Task: estimate the LDA result for Hf2ZrSiO8 (space group P-42m, #111).
Answer: unit-cell volume (Z = 1) 121.5 Å³

Task: estimate the r2SCAN result for barium magnesium fluoride (BaMg2F6) (space group P4/mmm, #123).
Answer: unit-cell volume (Z = 1) 129.8 Å³

Task: estimate the r2SCAN result for Sn4Se3Te (space group R-3m).
Answer: unit-cell volume (hexagonal axes, 24 atoms) 682.8 Å³

Q: What does r2SCAN give for Cr(SO4)(OH) (space group C2/c, #15)?
A: The unit-cell volume (Z = 4) is 329.0 Å³.

Q: What does LDA give for tungsten ruthenium oxide (WRu3O8) (space group P2/m, #10)?
A: The unit-cell volume (Z = 1) is 124.4 Å³.

Q: What does PBEsol give for SnSiO3 (space group R-3, #148)?
A: The unit-cell volume (hexagonal axes, 30 atoms) is 404.1 Å³.

Q: What does r²SCAN+D3(BJ) give for fluorite CdF2 (space group Fm-3m, #225)?
A: The unit-cell volume is 153.8 Å³, the number of atoms in the cell is 12 and the volume per atom is 12.81 Å³.

Task: estimate the r2SCAN result for calcium magnesium osmium hydride (CaMg2OsH8) (space group P-3m1, #164).
Answer: unit-cell volume 115.7 Å³ and number of formula units Z 1

Q: What does PBEsol give for Ag2Cu4AsPS8 (space group Pm, #6)?
A: The unit-cell volume (Z = 1) is 295.1 Å³.

Q: What does r²SCAN0 give for Ga2S2Te (space group I41md)?
A: The unit-cell volume is 512.1 Å³ and the number of atoms in the cell is 20.

Q: What does r²SCAN+D4 give for GeSiH6 (space group R3m, #160)?
A: The unit-cell volume (hexagonal axes) is 316.1 Å³ and the number of formula units Z is 3.

Q: What does PBEsol give for Cr2AlN (space group P63/mmc)?
A: The unit-cell volume is 85.85 Å³ and the number of atoms in the cell is 8.

Task: estimate the r2SCAN result for Na2Hf(PO4)2 (space group P-3, #147).
Answer: unit-cell volume 180.3 Å³ and number of formula units Z 1

Q: What does r²SCAN+D3(BJ) give for SrAs2F8 (space group C2/m, #12)?
A: The unit-cell volume is 325.3 Å³ and the number of atoms in the cell is 22.

Q: What does PBEsol give for intermetallic PtNi5Al2 (space group R-3m, #166)?
A: The unit-cell volume (hexagonal axes, 24 atoms) is 281.9 Å³.

Task: estimate the PBEsol result for cubic perovskite SrNbO3 (space group Pm-3m, #221).
Answer: unit-cell volume (Z = 1) 64.88 Å³

Task: estimate the r2SCAN result for Sc5SiTe5 (space group C2/m, #12).
Answer: unit-cell volume 583.7 Å³ and number of atoms in the cell 22

Q: What does rev-vdW-DF2 give for Al3GaTeSe3 (space group Cm, #8)?
A: The unit-cell volume is 423.8 Å³, the number of formula units Z is 2 and the volume per atom is 26.49 Å³.

Task: estimate the r²SCAN+rVV10 result for sodium platinum sulfide (Na2PtS3) (space group C2/m, #12).
Answer: unit-cell volume 452.6 Å³ and number of formula units Z 4

Task: estimate the r2SCAN result for RbCO2F (space group P2_1/c, #14).
Answer: unit-cell volume (20 atoms) 350.0 Å³

Task: estimate the r2SCAN result for intermetallic La3Ag3Al2 (space group P2_1/m, #11).
Answer: unit-cell volume 807.7 Å³, number of formula units Z 4 and volume per atom 25.24 Å³

Task: estimate the PBEsol result for CoNi2Cu2 (space group P-3m1).
Answer: unit-cell volume 53.70 Å³, number of formula units Z 1 and volume per atom 10.74 Å³

Task: estimate the PBEsol result for LaAlOSe2 (space group C2/m).
Answer: unit-cell volume 372.5 Å³ and number of atoms in the cell 20

Q: What does PBE+D3(BJ) give for niobium tantalum oxide (NbTaO4) (space group Cm, #8)?
A: The unit-cell volume is 148.3 Å³, the number of atoms in the cell is 12 and the volume per atom is 12.36 Å³.

Q: What does r2SCAN give for intermetallic Fe8Ir (space group I4/mmm, #139)?
A: The unit-cell volume is 219.4 Å³ and the number of atoms in the cell is 18.

Q: What does PET-OMAD-S (machine-learned potential) give for intermetallic WMoRu2 (space group Pmmm, #47)?
A: The unit-cell volume is 57.77 Å³ and the number of formula units Z is 1.

Q: What does r²SCAN+rVV10 give for WMo2SSe5 (space group Cm, #8)?
A: The unit-cell volume is 365.9 Å³ and the number of atoms in the cell is 18.

Q: What does PBE give for TlCr5Te8 (space group C2/m)?
A: The unit-cell volume is 751.0 Å³ and the number of formula units Z is 2.

Task: estimate the optB86b-vdW result for magnesium yttrium palladium silicide (Mg3Y3PdSi2) (space group P-62m, #189).
Answer: unit-cell volume 190.3 Å³ and number of formula units Z 1

Task: estimate the optPBE-vdW result for SrCaAg2Ga2 (space group P-3m1).
Answer: unit-cell volume 147.1 Å³ and number of formula units Z 1

Q: What does PBE give for aluminum zirconium telluride (AlZrTe) (space group Cmcm, #63)?
A: The unit-cell volume is 320.9 Å³ and the number of atoms in the cell is 12.

Q: What does r2SCAN give for intermetallic FeRuRh6 (space group P4/mmm, #123)?
A: The unit-cell volume is 108.6 Å³ and the number of formula units Z is 1.